Computed values

Compound; Symmetry; Case; Method; Result
I-WCu₂Se₄; -; at T = 600 K; r²SCAN+rVV10; "median speed of the phonons responsible for heat conduction along the easiest heat-flow direction 1.3 km s⁻¹; median lifetime of phonons carrying heat along the best-conducting direction 10 ps"
triclinic TeO₂; P1̄, triclinic; at T = 300 K; r²SCAN+rVV10; "median speed of the phonons responsible for heat conduction along the easiest heat-flow direction 1.8 km s⁻¹; median lifetime of phonons carrying heat along the best-conducting direction 9.3 ps"
hexagonal WLa₃O₆Cl₃; P6₃/m, hexagonal; at T = 300 K; r²SCAN; "median group velocity vg of the heat carriers in the most thermally resistive direction 1.9 km s⁻¹; median phonon lifetime (heat-carrying modes, minimum-κ direction) 12 ps"
tetragonal Zn₄RbAs₃; P4/mmm, tetragonal; at T = 300 K; r²SCAN; "median group velocity vg of the heat carriers in the most thermally resistive direction 1.1 km s⁻¹; median phonon lifetime (heat-carrying modes, minimum-κ direction) 13 ps"
trigonal Ga₂Mg₂S₅; P3̄m1, trigonal; at T = 300 K; r²SCAN+rVV10; "median speed of the phonons responsible for heat conduction along the easiest heat-flow direction 2.4 km s⁻¹; median lifetime of phonons carrying heat along the best-conducting direction 15 ps"
hexagonal CsGa₃Se₂O₆F₆; P6₃mc, hexagonal; at T = 300 K; r²SCAN; "median speed of the phonons responsible for heat conduction along the easiest heat-flow direction 1.6 km s⁻¹; median lifetime of phonons carrying heat along the best-conducting direction 14 ps"
tetragonal Bi₂TmO₄Cl; P4/mmm, tetragonal; at T = 600 K; r²SCAN; "median speed of the phonons responsible for heat conduction along the easiest heat-flow direction 2.1 km s⁻¹; median lifetime of phonons carrying heat along the best-conducting direction 4.7 ps"
CuWO4; P-1; at 600 K; r²SCAN; "median group velocity vg of the heat carriers in the most thermally resistive direction 1.5 km s⁻¹; median phonon lifetime (heat-carrying modes, minimum-κ direction) 6.9 ps"